| crystal | space group | functional | result |
|---|---|---|---|
| tetragonal Sr$_{3}$CaAl$_{2}$Ru$_{2}$O$_{12}$ | P4$_{2}$/nnm | DFT-r2SCAN | volume of the conventional unit cell 450.0 Å³; number of formula units Z 2; volume per atom 11.25 Å³ |
| GdFeO3-type SrRuO$_{3}$ | - | DFT-PBEsol | unit cell volume 238.7 Å³; number of atoms in the cell 20; volume per atom 11.93 Å³ |
| LiNi2MnO4 | Cmce | r²SCAN+U | unit cell volume 289.0 Å³; number of formula units Z 4; volume per atom 9.030 Å³ |
| cubic Ti$_{4}$Ru$_{8}$Sn$_{3}$Ge | Pm$\bar{3}$m | DFT-r2SCAN | unit cell volume 239.4 Å³; number of formula units Z 1 |
| orthorhombic CdP$_{2}$ | - | DFT-PBEsol | unit cell volume 273.7 Å³; number of formula units Z 4; volume per atom 22.81 Å³ |
| rhombohedral BaAl$_{2}$SnO$_{6}$ | R$\bar{3}$ | DFT-r2SCAN | cell volume (hexagonal axes) 426.9 Å³; number of atoms in the cell 30 |
| Al3As2Sb | P3m1 | SevenNet-l3i5 (machine-learned potential) | cell volume (Z = 2) 308.5 Å³ |
| cubic Co | Im$\bar{3}$m | MACE-MPA-0 (machine-learned potential) | cell volume (2 atoms) 22.19 Å³ |